{"compound": "Rb2AuAgTe2", "space_group": "C2/m", "method": "r2SCAN", "lowest optical phonon at the zone centre (negative if imaginary) [cm⁻¹]": 12.19, "mean electronic relative permittivity": 4.577, "long-wavelength refractive index (mean over directions)": 2.139}